non-crystalline Zr$_{30}$Ti$_{3.3}$O$_{66.7}$ was studied in r2SCAN+rVV10 (remark: a learned potential made the glass), where its electronic dielectric constant equals 4.88 and its zero-frequency dielectric constant equals 25.0.